Computed values

hexagonal AlMnNd3S7 (P6_3)
functional: r2SCAN shifted to the HSE06 gap
remark: 4f levels left out
E_onset (direct absorption, α = 1/μm): 2.99 eV
calculated absorption onset energy minus bandgap: 0.11 eV
E_onset (direct absorption, α = 10/μm): 3.42 eV
coefficient of direct absorption for 589 nm light: 0.00 per μm
limiting efficiency of a 0.5-micrometre-thick solar cell based on the direct absorption spectrum: 4.5 %

K3Pb2PaS6 (C2/m)
functional: r2SCAN+rVV10 shifted to the HSE06 gap
E_onset (direct absorption, α = 1/μm): 3.19 eV
calculated absorption onset energy minus bandgap: 0.50 eV
E_onset (direct absorption, α = 10/μm): 3.54 eV
coefficient of direct absorption for 589 nm light: 0.00 per μm
limiting efficiency of a 0.5-micrometre-thick solar cell based on the direct absorption spectrum: 3.0 %